DFT results

VCo3Ni4 in I4/mmm / DFT (r2SCAN) / reflectance at a wavelength of 450 nm: 69 % / reflectance at a wavelength of 550 nm: 70 % / reflectance at a wavelength of 633 nm: 69 % / reflectance at a wavelength of 650 nm: 69 %
AuSc4PSe2 in P2/m, monoclinic / DFT (r2SCAN) / reflectance at a wavelength of 450 nm: 30 % / reflectance at a wavelength of 550 nm: 33 % / reflectance at a wavelength of 633 nm: 36 % / reflectance at a wavelength of 650 nm: 36 %
CsCl-type BePd / DFT (r2SCAN) / reflectance at a wavelength of 450 nm: 45 % / reflectance at a wavelength of 550 nm: 52 % / reflectance at a wavelength of 633 nm: 61 % / reflectance at a wavelength of 650 nm: 63 %
RhSi2 in Cmce / DFT (r2SCAN) / reflectance at a wavelength of 450 nm: 35 % / reflectance at a wavelength of 550 nm: 39 % / reflectance at a wavelength of 633 nm: 46 % / reflectance at a wavelength of 650 nm: 48 %
Pt2HfGa in Fm-3m / DFT (r2SCAN) / reflectance at a wavelength of 450 nm: 31 % / reflectance at a wavelength of 550 nm: 44 % / reflectance at a wavelength of 633 nm: 57 % / reflectance at a wavelength of 650 nm: 62 %
Ti2MoAl in P4/mmm / DFT (r2SCAN) / reflectance at a wavelength of 450 nm: 54 % / reflectance at a wavelength of 550 nm: 55 % / reflectance at a wavelength of 633 nm: 55 % / reflectance at a wavelength of 650 nm: 54 %
YSc2RhPd2Sn3 in Amm2 / DFT (r2SCAN) / reflectance at a wavelength of 450 nm: 46 % / reflectance at a wavelength of 550 nm: 53 % / reflectance at a wavelength of 633 nm: 50 % / reflectance at a wavelength of 650 nm: 49 %
Bi2MgCa in I4/mmm, tetragonal / r²SCAN+rVV10 / reflectance at a wavelength of 450 nm: 49 % / reflectance at a wavelength of 550 nm: 39 % / reflectance at a wavelength of 633 nm: 29 % / reflectance at a wavelength of 650 nm: 28 %
Ta3WB4 in Amm2 / DFT (r2SCAN) / reflectance at a wavelength of 450 nm: 46 % / reflectance at a wavelength of 550 nm: 55 % / reflectance at a wavelength of 633 nm: 57 % / reflectance at a wavelength of 650 nm: 57 %
Ga8ZnAg6 in R-3, rhombohedral / DFT (r2SCAN) / reflectance at a wavelength of 450 nm: 76 % / reflectance at a wavelength of 550 nm: 75 % / reflectance at a wavelength of 633 nm: 76 % / reflectance at a wavelength of 650 nm: 76 %
GaInMg in P-62m, hexagonal / DFT (r2SCAN) / reflectance at a wavelength of 450 nm: 82 % / reflectance at a wavelength of 550 nm: 83 % / reflectance at a wavelength of 633 nm: 82 % / reflectance at a wavelength of 650 nm: 82 %
Nb2Pt9Cu in P4/mmm / DFT (r2SCAN) / reflectance at a wavelength of 450 nm: 62 % / reflectance at a wavelength of 550 nm: 65 % / reflectance at a wavelength of 633 nm: 63 % / reflectance at a wavelength of 650 nm: 63 %
Sn4Au3IrBa2 in P-4m2, tetragonal / DFT (r2SCAN) / reflectance at a wavelength of 450 nm: 45 % / reflectance at a wavelength of 550 nm: 52 % / reflectance at a wavelength of 633 nm: 60 % / reflectance at a wavelength of 650 nm: 62 %
InAg3 in Pmm2, orthorhombic / DFT (r2SCAN) / reflectance at a wavelength of 450 nm: 70 % / reflectance at a wavelength of 550 nm: 78 % / reflectance at a wavelength of 633 nm: 80 % / reflectance at a wavelength of 650 nm: 81 %
AlAg4Mg5 in P4/mmm, tetragonal / DFT (r2SCAN) / reflectance at a wavelength of 450 nm: 81 % / reflectance at a wavelength of 550 nm: 83 % / reflectance at a wavelength of 633 nm: 81 % / reflectance at a wavelength of 650 nm: 80 %
Mo5W6Nb in Immm, orthorhombic / DFT (r2SCAN) / reflectance at a wavelength of 450 nm: 55 % / reflectance at a wavelength of 550 nm: 56 % / reflectance at a wavelength of 633 nm: 58 % / reflectance at a wavelength of 650 nm: 58 %